First-principles data

Crystal	Symmetry	Case	Method	Remark	Result
In4Se3S3	I41md	-	HSE06	-	computed band gap 1.6 eV
Sc14HfZr intermetallic	Amm2, no. 38	-	r2SCAN	-	resistivity times mean free path along worst axis 30.6 ×10⁻¹⁶ Ω m²; spin polarisation of current 38 %
zinc diphosphide	Pna2_1, no. 33	-	r2SCAN + spin-orbit coupling	-	undoped Seebeck coefficient (900 K) -88 μV/K
FePt2Sn4 intermetallic	P-1, no. 2	-	PBEsol+DMFT	-	largest lasting moment of a d shell in the paramagnet 2.267 μB; largest instantaneous moment of a d shell 2.525 μB
Ti on BP(110)	-	-	r2SCAN	-	interface energy -0.20 J/m²
AgAuSn8 intermetallic	P2/c, no. 13	-	rMS-RPBEl	doubtful: it includes the strain energy of another functional's geometry	formation energy -0.1 eV per atom
Zr2Nb intermetallic	I4/mmm, no. 139	-	BEEF-vdW	-	density of states within about 0.2 eV of the Fermi level 1.735 states/eV per atom; mean Fermi velocity 3.303 10⁵ m/s; Drude plasma energy (mean over directions) 5.679 eV; Drude plasma energy (in the basal plane) 6.213 eV; Drude plasma energy (along c) 4.422 eV; resistivity times mean free path, ρλ (mean over directions) 6.330 10⁻¹⁶ Ω m²
YCu2Si2 (yttrium copper silicide)	I4/mmm, no. 139	at 16 GPa	r2SCAN	-	density of states within about 0.2 eV of the Fermi level 0.204 states/eV per atom
Mg2RhSi3	P63/mmc	-	r2SCAN	-	resistivity times mean free path along worst axis 61.9 ×10⁻¹⁶ Ω m²
calcium magnesium oxide	Pmmn, no. 59	-	r2SCAN	-	lattice thermal conductivity along a at 300 K by the Boltzmann equation in r2SCAN 7.73 W/(m K); lattice thermal conductivity along b at 300 K by the Boltzmann equation in r2SCAN 5.67 W/(m K); lattice thermal conductivity along c at 300 K by the Boltzmann equation in r2SCAN 5.44 W/(m K); free path beyond which half of the heat is carried at 300 K by the Boltzmann equation in r2SCAN 10.4 nm; mean lattice thermal conductivity with one isotope of each element at 300 K by the Boltzmann equation in r2SCAN 6.37 W/(m K); share of the heat-carrying phonons' scattering that is by four-phonon collisions at 300 K by the Boltzmann equation in r2SCAN 20.9 %
defect chalcopyrite zinc thiogallate	-	-	Boltzmann equation in r2SCAN+rVV10	-	share of the lattice thermal conductivity that is tunnelling between modes at 300 K by the Boltzmann equation in r2SCAN 0.00 %; ratio of the best direction's lattice thermal conductivity to the worst's at 300 K by the Boltzmann equation in r2SCAN 1.32; lattice thermal conductivity in its worst direction at 300 K by the Boltzmann equation in r2SCAN 13.30 W/(m K); mean width of the phonons, as a share of their frequency, at 300 K by the Boltzmann equation in r2SCAN 0.80 %; mean lattice thermal conductivity at 300 K by the Boltzmann equation in r2SCAN 14.73 W/(m K)
ZrKSe2F	P2_1/m, no. 11	-	r2SCAN+rVV10	-	mean Bader basin volume (K) 20.6 Å³; mean Bader basin volume (Zr) 12.8 Å³; mean Bader basin volume (Se) 37.1 Å³; mean Bader basin volume (F) 16.3 Å³
Ca3GeO	Pnma	(001) surface, ending in 2 Ca over Ca, from the bulk band edges	HSE06	The ionisation energy lies outside the usual range, so it may be wrong	surface ionization energy 1.8 eV
Ca5Rh2 intermetallic	C2/m, no. 12	-	r2SCAN	-	electrons per atom (filled shells, Rh 4d) 9.0; band centre from the Fermi level (filled shells, Rh 4d) -1.78 eV
Ru5Al3 intermetallic	Im-3m, no. 229	-	r2SCAN	-	largest atomic moment 1.48 μB; magnetisation 0.00 T; size of the spin polarisation at Fermi level 0.00 %; lead of parallel spins over the best other order -33 meV per magnetic atom
aluminium phosphate	P2_1, no. 4	positive charge carriers (holes)	r2SCAN + spin-orbit coupling	-	Seebeck coefficient at 300 K (doping 1e+18 per cm³) 710 μV/K; Seebeck coefficient at 300 K (doping 1e+19 per cm³) 512 μV/K; Seebeck coefficient at 300 K (doping 1e+20 per cm³) 314 μV/K; Seebeck coefficient at 300 K (doping 1e+21 per cm³) 124 μV/K
Cs2LiTbCl6 (cesium lithium terbium chloride)	Fm-3m, no. 225	-	r2SCAN	-	formation energy -2.5 eV per atom
Rb3N2F9	P321, no. 150	-	r2SCAN+rVV10 shifted to the HSE06 gap	-	refractive index at 589 nm (across c) 1.41; refractive index at 589 nm (along c) 1.35
Al2In4PSb5	P3m1, no. 156	-	r2SCAN+rVV10	-	volume 31 Å³ per atom
Li3MnV2Se6 (lithium manganese vanadium selenide)	C2/m, no. 12	-	r2SCAN	-	magnetisation 0.42 T; spin polarisation at Fermi level 100 %
TiV5C6 (titanium vanadium carbide)	C2/m, no. 12	-	r2SCAN	-	interband ε2 (3 eV) 15; interband ε2 (5 eV) 14
NiIr3	I4/mmm	-	r2SCAN	-	formation energy 0.0 eV per atom
PbZrO3/SrTi0.25Sn0.75O3, coherently strained to (001)-oriented SrHfO3	-	-	a dielectric-dependent hybrid + spin-orbit coupling	this method failed a lab check: barrier for electrons	electron barrier from the first layer into the second 0.171 eV
amorphous Hf61Ta39 oxide	-	-	r2SCAN+rVV10	a learned potential made the glass	density 8.85 g/cm³
ReH7C2O5	P-1	-	r2SCAN + spin-orbit coupling	-	valence spin splitting 0.00 meV; valence spin splitting coefficient α 0.00 eV Å; conduction spin splitting 0.00 meV; conduction spin splitting coefficient α 0.00 eV Å
CsAuS (cesium gold sulfide)	Cmcm, no. 63	-	r2SCAN+rVV10	-	distance to the next valence band 1.13 eV
antimony triselenide	Fdd2, no. 43	-	HSE06 + spin-orbit coupling	-	undoped conductivity over relaxation time (c, 300 K) 0.00016 ×10¹⁸ per Ω m s; undoped conductivity over relaxation time (c, 600 K) 0.022 ×10¹⁸ per Ω m s; undoped conductivity over relaxation time (c, 900 K) 0.16 ×10¹⁸ per Ω m s
LiCs2AsO4	Cmc2_1, no. 36	at 300 K	r2SCAN	-	median speed (heat carriers along the worst direction) 1.2 km/s; median lifetime (heat carriers along the worst direction) 7.8 ps
SrLaTa2O3N3	P1	-	r2SCAN	signs depend on the cell's orientation	ions' part of the Pockels coefficient (r33) 41.1 pm/V; ions' part of the Pockels coefficient (r31) -26.2 pm/V; ions' part of the Pockels coefficient (r42) 17.6 pm/V; ions' part of the Pockels coefficient (r23) 15.6 pm/V; ions' part of the Pockels coefficient (r51) 14.1 pm/V; ions' part of the Pockels coefficient (r13) 11.4 pm/V
TiCo2Pt intermetallic	P4/mmm, no. 123	-	r2SCAN+rVV10	doubtful	density of states within about 0.2 eV of the Fermi level 0.528 states/eV per atom; mean Fermi velocity 3.106 10⁵ m/s; spin polarisation near the Fermi level -89.09 %; largest spin moment on one atom 1.394 μB
melt-quenched amorphous 60.1HfO2-25.9Y2O3-10.5La2O3-3.5Al2O3 (mol%)	-	-	r2SCAN+rVV10	a learned potential made the glass	density 7.10 g/cm³
ZrSnTe4 (zirconium tin telluride)	Imma, no. 74	(110)-oriented surface, 14.0 Å film	r2SCAN+SOC	doubtful: it includes the strain energy of another functional's geometry	surface energy 0.2 J/m²